DFT results

Calculations on HfNi2Zn (space group P63/mmc, no. 194) with r2SCAN yield a DOS at the Fermi level of 0.56 per eV per atom.
With r2SCAN+rVV10, we obtain for SrRhSb2 (space group Cmcm, no. 63) a DOS at the Fermi level of 0.50 per eV per atom.